First-principles data

Compound  Symmetry  System  Functional  Remark  Result
amorphous Si86Ca14 oxynitride with 59% N  -  -  r2SCAN+rVV10  a learned potential made the glass  vibrational entropy at 300 K 1.50 k_B per atom; phonon zero-point energy 104 meV/atom
monoclinic Ti₅Rh₆Ge  P2/m  -  r2SCAN  -  E_above_hull 23 meV/atom; cohesive energy 5.81 eV atom⁻¹; DOS at EF 0.35 per eV per atom; unrenormalized Sommerfeld coefficient γ0 9.8 mJ/(mol K²); volumetric mass density 8.86 g cm⁻³
monoclinic MgMnP₄O₁₂  C2/c  -  r2SCAN+U  -  constant-volume heat capacity at 50 K 40 J/(mol K); constant-volume heat capacity at 100 K 110 J/(mol K); constant-volume heat capacity at 200 K 218 J/(mol K); constant-volume heat capacity at 298 K 283 J/(mol K); constant-volume heat capacity at 600 K 380 J/(mol K); constant-volume heat capacity at 1000 K 419 J/(mol K)
rhombohedral HgInAsSe  R3m  -  PET-OMAD-S (machine-learned potential)  -  minimum optical phonon frequency ω_min at the Γ point (imaginary modes negative) 26.55 1/cm; mean coefficient of linear thermal expansion at T = 300 K 5.245 ×10⁻⁶ K⁻¹; Grüneisen constant γ at 300 K 0.577; Cp(300 K) 96.40 J/(mol K); absolute entropy at 298.15 K 178.40 J/(mol K)
monoclinic Ca₂RhCu  P2₁/m  -  r2SCAN  -  E_above_hull 35 meV/atom; cohesive energy 3.65 eV atom⁻¹; DOS at EF 0.39 per eV per atom; unrenormalized Sommerfeld coefficient γ0 3.64 mJ/(mol K²); volumetric mass density 4.50 g cm⁻³
tetragonal VCuSi  P4/nmm  -  PET-MAD, harmonic, on a structure that the potential relaxed and DFT didn't  -  MLIP ratio of the top to the bottom of the first phonon gap (1 if gapless) 1.21; zero-point vibrational energy (ZPVE) from a machine-learning interatomic potential 46.9 meV/atom; S_vib (298 K, MLIP) 72.3 J/(mol K)
tetragonal CrAl₂ScN  P4/mmm  on the lattice of CrFe2ScN  PBEsol+DMFT  -  Sommerfeld coefficient γ 12.835 mJ/(mol K²)
amorphous Si38B34Al28 oxide  -  -  r2SCAN+rVV10  a learned potential made the glass; the cells have voids  vibrational entropy at 300 K 1.68 k_B per atom; phonon zero-point energy 109 meV/atom